According to r²SCAN+U+rVV10 shifted to the HSE06 gap, GeV<sub>2</sub>I<sub>6</sub> (#12) has a calculated absorption edge offset above E<sub>g</sub> of 0.15 eV, a threshold energy for direct absorption of 10 per micrometer of 3.37 eV, a direct contribution to the absorption coefficient at 589 nm of 0.00 per μm and a theoretical maximum power conversion efficiency of a 0.5 μm thick solar cell from direct absorption of 6.4 %.

According to LAK, BaSiF<sub>6</sub> (#166) has a calculated band gap E<sub>g</sub> of 8.55 eV.

According to r²SCAN, strontium nickel arsenide (SrNiAs<sub>2</sub>) (#63) has an interband part of Im ε(ω) at a photon energy of 3 eV of 8.3 and an interband part of Im ε(ω) at a photon energy of 5 eV of 7.6.

According to r²SCAN, V<sub>2</sub>GaC MAX phase has an absorption cross section per unit volume of a small sphere in water from 400 to 700 nm of 11 μm²/μm³ and an absorption cross section per unit volume of a small sphere in water from 700 to 1350 nm of 5.9 μm²/μm³.